1. pyrite-type RuS2 in Pa-3, (110) surface, 3.9 Å film: PBEsol surface formation energy 1.95 J m⁻²
2. (10$\bar{2}$)-oriented TlCd$_5$O$_7$H$_6$F$_5$ surface in P1: r2SCAN+rVV10 surface formation energy 0.75 J m⁻²
3. (112)-oriented Zn$_2$MgNF$_3$ surface in P4/mmm: r2SCAN surface formation energy 0.64 J m⁻²
4. (100)-oriented SnZnNaAs surface in P2$_1$2$_1$2$_1$: r2SCAN (remark: perhaps lowered by a distortion) surface formation energy 0.54 J m⁻²
5. (20$\bar{2}$1)-oriented CaCu5-type Cu$_5$Y surface in P6/mmm: r2SCAN surface formation energy 1.57 J m⁻²
6. (100)-oriented Hg$_2$AgBSe$_4$ surface in I$\bar{4}$, 14.4 Å film: PBEsol surface formation energy 0.44 J m⁻²
7. (132)-oriented TaAs$_4$O$_8$F surface in P4mm: r2SCAN (remark: perhaps lowered by a distortion) surface formation energy 0.50 J m⁻²
8. (100)-oriented Cu$_2$CsCl$_2$I surface in P2$_1$/m, 14.1 Å film: HSE12s (remark: doubtful: it includes the strain energy of another functional's geometry) surface formation energy 0.10 J m⁻²
9. (20$\bar{2}$1)-oriented Bi$_2$ScY$_2$Te surface in P6$_3$/mmc: r2SCAN surface formation energy 0.78 J m⁻²
10. Fe3InSi2 in P6/mmm, (10-10) surface: r2SCAN surface formation energy 1.56 J m⁻²
11. CoB in Cmcm, (111) surface, no spin: r2SCAN surface formation energy 2.27 J m⁻²
12. (001)-oriented Cr$_2$Ni$_8$O$_{11}$ surface in P$\bar{1}$: r2SCAN+U (remark: may be polar) surface formation energy 1.76 J m⁻²